a test of r²SCAN's magnetic order (no splitting calculated) gives pyrochlore Ru2Ca2O7 a mean altermagnetic spin-splitting energy calculated with the HSE06 hybrid functional of 0.000 eV.